We ran r²SCAN on MoTi₂Ge in P4/mmm and found that its ⟨q_Bader⟩(Ti) is 1.13 e, its ⟨q_Bader⟩(Mo) is -0.89 e and its ⟨q_Bader⟩(Ge) is -1.38 e. We ran r2SCAN+rVV10 on Bi₄La₅As in I4/mmm and found that its σ_abs/V for a small spherical nanoparticle in water at λ = 400–700 nm is 10 μm²/μm³ and its σ_abs/V for a small spherical nanoparticle in water at λ = 700–1350 nm is 4.8 μm²/μm³.